Q: What does r2SCAN+rVV10 give for CsLuHf2O6 (cesium lutetium hafnium oxide) (P-31m, trigonal)?
A: The volume of the conventional unit cell (Z = 1) is 195.2 Å³ and the volume per atom is 19.52 Å³.

Q: What does PET-OMat-S (machine-learned potential) give for CoRu2Si6 (cobalt ruthenium silicide) (Immm, orthorhombic)?
A: The volume of the conventional unit cell is 255.6 Å³ and the number of formula units Z is 2.

Task: estimate the PET-OMat-S (machine-learned potential) result for TiP (titanium phosphide) (I4_1md, tetragonal).
Answer: volume of the conventional unit cell (8 atoms) 124.4 Å³

Q: What does DFT-PBEsol give for Ca2CdSi (Fm-3m)?
A: The volume of the conventional unit cell (16 atoms) is 384.7 Å³ and the volume per atom is 24.05 Å³.

Task: estimate the r2SCAN+rVV10 result for CsKAg2Cl4 (cesium potassium silver chloride) (I-4, tetragonal).
Answer: volume of the conventional unit cell 458.7 Å³ and number of atoms in the cell 16

Task: estimate the MACE-MPA-0 (machine-learned potential) result for Cs4Te5Se (Cm) (remark: doubtful: it relaxed to a cell whose proportions differ from the given one's by over 8%).
Answer: volume of the conventional unit cell 971.1 Å³, number of atoms in the cell 20 and volume per atom 48.56 Å³

Task: estimate the DFT-PBEsol result for the Hf-Zr-Ru-Co compound HfZrRuCo (F-43m, cubic).
Answer: volume of the conventional unit cell 257.4 Å³ and number of formula units Z 4

Q: What does r2SCAN+rVV10 give for Pb2Ti3O8 (lead titanium oxide) (C2/m, monoclinic)?
A: The volume of the conventional unit cell is 354.1 Å³ and the number of formula units Z is 2.

Task: estimate the SevenNet-l3i5 (machine-learned potential) result for HgP2 (mercury phosphide) (P4_32_12, tetragonal).
Answer: volume of the conventional unit cell 575.1 Å³, number of atoms in the cell 24 and volume per atom 23.96 Å³

Task: estimate the r2SCAN+SOC result for GeSeZn (P3m1, trigonal).
Answer: volume of the conventional unit cell 58.73 Å³ and number of atoms in the cell 3

Task: estimate the DFT (r2SCAN) result for GeSi7Ti4 (I2_12_12_1, orthorhombic).
Answer: volume of the conventional unit cell 681.1 Å³, number of atoms in the cell 48 and volume per atom 14.19 Å³

Q: What does r2SCAN+rVV10 give for Mg2RhSi (magnesium rhodium silicide) (P6_3/mmc, hexagonal)?
A: The volume of the conventional unit cell is 132.4 Å³, the number of atoms in the cell is 8 and the volume per atom is 16.55 Å³.